Computed values

r2SCAN with HSE06 band edges run on rutile hafnium oxide, Hf self-interstitial (Hfᵢ), in the growth that favours it most (remark: further charges may be stable) finished: ΔHf (EF = E_VBM + Eg/2) = -1.10 eV
r2SCAN with HSE06 band edges run on ordered In₀.₅Al₀.₅P in I4̄2d, No. 122, In monovacancy (V_In), in the growth that favours it most (remark: further charges may be stable) finished: ΔHf (EF = E_VBM + Eg/2) = 3.59 eV
r2SCAN+rVV10 with HSE06 band edges run on cesium erbium zinc selenide (CsErZnSe₃) in Cmcm, No. 63, Se monovacancy (V_Se), site 8f at 0 0.38 0.56, in the growth that favours it most (remark: further charges may be stable) finished: ΔHf (EF = E_VBM + Eg/2) = 1.62 eV
r2SCAN with HSE06 band edges run on dicalcium hexaborate in P2₁/c, No. 14, Be dopant on a B site (Be_B), site 4e at 0.01 0.25 0.99, in the growth that favours it most (remark: further charges may be stable) finished: ΔHf (EF = E_VBM + Eg/2) = -0.29 eV